Calculated properties

Crystal  Symmetry  Functional  Total spin moment per formula unit [μB]
CaHg2Al2  I4/mmm, No. 139  r2SCAN  0.00